Crystal, Symmetry, Method, Result
trigonal Lu₃BiSe₂, "P-3m1, no. 164", r2SCAN, unit cell volume 146.8 Å³; number of formula units Z 1; volume per atom 24.46 Å³
Ca6HfS8, Fm-3m, LDA, unit cell volume 1351 Å³; number of atoms in the cell 60
hexagonal Ti₄Al₃C₆, "P6₃/mmc, no. 194", PBEsol, unit cell volume (26 atoms) 271.1 Å³; volume per atom 10.43 Å³
hexagonal KZnP, "P6₃/mmc, no. 194", PET-OMat-S+D3(BJ) (machine-learned potential), unit cell volume 142.5 Å³; number of formula units Z 2; volume per atom 23.75 Å³
orthorhombic Ti₈CrSb₂, "Immm, no. 71", r2SCAN, unit cell volume 382.1 Å³; number of atoms in the cell 22
cubic LiCa₆Cu₂₂, "Fm-3m, no. 225", r2SCAN, unit cell volume 1834 Å³; number of formula units Z 4
tetragonal ZrTi₃C₄, "I4/mmm, no. 139", r2SCAN+D3(BJ)-ATM, unit cell volume 173.6 Å³; number of formula units Z 2; volume per atom 10.85 Å³
TiNb2C2, P4/mbm, PET-OMat-S (machine-learned potential), unit cell volume 117.7 Å³; number of formula units Z 2
tetragonal CsMgSb, "P4/nmm, no. 129", r2SCANh, unit cell volume (Z = 2) 219.3 Å³
Ba2Ca4Si3GeO14, Pm, r2SCAN, unit cell volume 378.6 Å³; number of formula units Z 1
Ba2Pd3GaSn4, P-4m2, r2SCAN, unit cell volume (Z = 1) 248.2 Å³
hexagonal Sc₃Mo₂Tl₂B₈, "P-6m2, no. 187", r2SCAN, unit cell volume (15 atoms) 180.2 Å³
zinc-blende GaSb, F-43m, HSE06, unit cell volume (8 atoms) 231.4 Å³
orthorhombic strontium metaplumbate, -, PBE, unit cell volume (20 atoms) 306.8 Å³
AuGa2AlAs4, I-42m, PET-OMAD-S (machine-learned potential), unit cell volume (Z = 2) 367.0 Å³
cubic La₂NF, "Fd-3m, no. 227", r2SCAN, unit cell volume 1167 Å³; number of formula units Z 16
orthorhombic NbVN₂, "Imm2, no. 44", MACE-MPA-0 (machine-learned potential), unit cell volume (8 atoms) 79.83 Å³
monoclinic Cs₂Y₂Ti₃O₁₀, "C2/c, no. 15", r2SCAN+U+rVV10, unit cell volume (Z = 4) 950.0 Å³; volume per atom 13.97 Å³
monoclinic Na₂CoF₆, "P2₁/c, no. 14", r2SCAN+U, unit cell volume (Z = 2) 229.9 Å³
orthorhombic SrLi₂Pt, "Cmcm, no. 63", HSE06, unit cell volume 367.0 Å³; number of atoms in the cell 16
HfTiO4, P2/c, r2SCAN+U, unit cell volume 126.1 Å³; number of atoms in the cell 12
Ba2LaTaS6, R-3, PBEsol, "unit cell volume (hexagonal axes, Z = 3) 787.2 Å³"
orthorhombic Sr₂Ru₄Si₂AsP, "Amm2, no. 38", MACE-MPA-0 (machine-learned potential), unit cell volume (20 atoms) 375.1 Å³
tetragonal Cs₂MgH₄, "I4/mmm, no. 139", r2SCAN, unit cell volume 273.4 Å³; number of atoms in the cell 14
monoclinic ZrSi₂O₆, "C2, no. 5", PBE, unit cell volume (Z = 2) 291.3 Å³
Ag2IBr, P4/nmm, PBE+D3, unit cell volume 210.4 Å³; number of formula units Z 2; volume per atom 26.30 Å³
orthorhombic Y₃Zn, "Cmmm, no. 65", PBEsol, unit cell volume 211.9 Å³; number of atoms in the cell 8
orthorhombic Ti₂Br₃F₃, "Amm2, no. 38", r2SCAN+rVV10, unit cell volume 361.1 Å³; number of atoms in the cell 16
Tl3PO3S, R-3, r2SCAN+rVV10, unit cell volume (hexagonal axes) 989.8 Å³; number of formula units Z 6
orthorhombic SnWO₅, "Amm2, no. 38", vdW-DF, unit cell volume (Z = 2) 211.9 Å³
LaPd3Au2, P6/mmm, r2SCAN, unit cell volume (6 atoms) 116.8 Å³
tetragonal YSc₂Ga₂N₅, "I4/mmm, no. 139", HSE06, unit cell volume 228.6 Å³; number of atoms in the cell 20